First-principles data

compound, space group, theory, formation energy per atom [eV/atom]
W-Ru-Pt-Ni compound WRuPtNi, "I-4m2, tetragonal", optB86b-vdW, -0.15